Calculated properties

a photodiode's simulation (drift-diffusion, with HSE06's gap and AMSET on r²SCAN's bands) gives Hf<sub>3</sub>Ba<sub>4</sub>O<sub>10</sub> (I4/mmm) a bandwidth-efficiency product of 0.00 GHz and a quantum efficiency at 355 nm of 0.00 %.